Simulation summary

Sr4RhPt (C2/c); r²SCAN; shear modulus 13 GPa; Young's modulus 35 GPa
Ni4Cu3Si (#139); r²SCAN; volume 10.8 Å³ per atom
NaFeNbSe3 (#11); r²SCAN; elastic constant (C46) 9.9 GPa
BaZn2O3 (#71); r²SCAN; lattice thermal conductivity in its best direction at 300 K by the Boltzmann equation in r2SCAN 4.30 W/(m K); share of the lattice thermal conductivity in r2SCAN at 300 K that is left in grains of 50 nm 67 %
ZnWO4 (010) (P2/c)/AlGaN2 (010) (Pmc21) [wurtzite (10-10)]; r2SCAN+rVV10; work of separation 1.80 J/m²; shortest distance across 1.98 Å; interface dipole -0.424 eV
La2PdZnAs2O2 (P-4m2); r²SCAN; nearest neighbours (La–O) 2.38 Å; nearest neighbours (Pd–As) 2.54 Å; nearest neighbours (Zn–As) 2.54 Å
In3BN2As2 (#8); GGA-PBEsol; lowest optical phonon at the zone centre (negative if imaginary) 46.24 cm⁻¹
CaCdGe (#189), p-type carriers; r2SCAN + SOC (remark: The undoped crystal's own electrons and holes change the coefficient by 10 μV/K or more up to 10²⁰ per cm³ at 300 K, up to 10²⁰ at 600 K and up to 10²⁰ at 900 K, and the second set's often at heavier doping and lower temperature too. Those values, of which some even have their sign reversed, hang on the overlap, and on giving electrons and holes the same relaxation time. r2SCAN can close a real gap. HSE06 gives these bands no gap); Seebeck coefficient at 900 K (doping 1e+18 per cm³) -79 μV/K; Seebeck coefficient at 900 K (doping 1e+19 per cm³) -76 μV/K; Seebeck coefficient at 900 K (doping 1e+20 per cm³) -43 μV/K; Seebeck coefficient at 900 K (doping 1e+21 per cm³) 62 μV/K
Y2AuZn (#6); r²SCAN; colour CIELAB (L*) 80; colour CIELAB (a*) -4; colour CIELAB (b*) 12; colour CIELAB (C*) 13
AgScSe2 (#164), silver vacancy defect; HSE; transition level above valence band (0/-1) 0.01 eV; transition level below conduction band (0/-1) 1.51 eV
BaSi4O9 (#5); MACE-MPA-0 (machine-learned potential); bulk modulus 142 GPa
K3Ce3ThSe8 (#166); r2SCAN+rVV10 shifted to the HSE06 gap; refractive index at 589 nm (across c) 2.19; refractive index at 589 nm (along c) 2.03
Ni5GaTe2 (#139); r2SCAN+rVV10; nearest neighbours (Ni–Ga) 2.47 Å; nearest neighbours (Ni–Ni) 2.47 Å; nearest neighbours (Ni–Te) 2.48 Å
ZrTe2 (0001) (P-3m1)/KYS2 (0001) (R-3m); r2SCAN+rVV10 (remark: this method failed a lab check: work of separation); work of separation 0.356 J/m²
Lu3Ga5O12 garnet, lutetium self-interstitial; HSE (remark: further charges may be stable); transition level above valence band (+3/+1) 4.03 eV; transition level below conduction band (+3/+1) 1.17 eV; transition level above valence band (+1/0) 5.18 eV; transition level below conduction band (+1/0) 0.03 eV
Si1−xGex (x = 0.25)/Si1−xGex (x = 0.75) heterojunction, (001) orientation, at the in-plane lattice constant of Si0.75Ge0.25; HSE06 + SOC; electron barrier from the first layer into the second 0.227 eV; hole barrier from the first layer into the second -0.519 eV; calculated first layer's gap 1.02 eV; calculated second layer's gap 0.728 eV
Sc8BiSb5 (I-4); r²SCAN; mean Bader basin volume (Sc) 13.2 Å³; mean Bader basin volume (Bi) 39.0 Å³; mean Bader basin volume (Sb) 38.0 Å³
Zr3CoP2 (#62); r²SCAN; field gradient Vzz (Co) -2.82 ×10²¹ V/m²; field gradient's asymmetry (Co) 0.92; quadrupole coupling size (Co) 28.6 MHz; highest NQR line (Co) 5.58 MHz
VCo2Ni (#123); r²SCAN; bulk modulus 206 GPa
(100)-oriented NaCdSb surface (#62), outermost layer Na, subsurface Cd, from the bulk band edges; r2SCAN+rVV10; surface ionization energy 2.92 eV
SrCaZn2 (#160); r²SCAN; calculated band gap 0.00 eV
C14H18Fe (#2); r2SCAN+rVV10; electron density of states mass 11 m_e; effective density of conduction states at 300 K 8.9e+20 per cm³; distance to the next conduction band of its spin 0.26 eV; distance to the conduction bottom of the other spin 0.11 eV; hole density of states mass 12 m_e; effective density of valence states at 300 K 1e+21 per cm³
VTe4 (#124); HSE; calculated least direct gap 0.64 eV
Y2Hf3ZrRh6 (#107); PET-OMat-S (machine-learned potential); elastic constant C44 40.41 GPa; Poisson's ratio (Hill average) 0.364; longitudinal speed of sound in a polycrystal 4.223 km/s; transverse speed of sound in a polycrystal 1.954 km/s; elastic Debye temperature 247.4 K
Ba4PdPtCl2 (#10); r2SCAN+rVV10; colour CIELAB (L*) 54; colour CIELAB (a*) 4; colour CIELAB (b*) -1; colour CIELAB (C*) 4
CrMnAs (#129); r²SCAN (remark: without LO-TO splitting); top optical phonon 257 cm⁻¹
cubic Na3PSe4, p-type carriers; r2SCAN + SOC; Seebeck coefficient at 300 K (doping 1e+18 per cm³) 541 μV/K; Seebeck coefficient at 300 K (doping 1e+19 per cm³) 344 μV/K; Seebeck coefficient at 300 K (doping 1e+20 per cm³) 163 μV/K; Seebeck coefficient at 300 K (doping 1e+21 per cm³) 54 μV/K
2H-ScCuO2 (#194), +1.5% [0001] uniaxial strain; GGA-PBEsol; mean electron mass 1.09 electron masses
Ru2HfGa (#123); r²SCAN; elastic constant (C11) 324 GPa; elastic constant (C12) 172 GPa; elastic constant (C13) 148 GPa; elastic constant (C33) 354 GPa; elastic constant (C44) 94.8 GPa; elastic constant (C66) 111 GPa
Cs2NaCuF6 (Fm-3m); r²SCAN; field gradient Vzz (F) 13.6 ×10²¹ V/m²; field gradient's asymmetry (F) 0.00
SeO2 (#9); r2SCAN+rVV10; electron mass (along c) 1.1 m_e; electron mass (along b) 1.4 m_e; electron mass (normal to the bc plane) 19 m_e
Cs2AuAlH6 (#8); GGA-PBEsol; lowest optical phonon at the zone centre (negative if imaginary) 34.17 cm⁻¹; mean electronic relative permittivity 3.405; long-wavelength refractive index (mean over directions) 1.845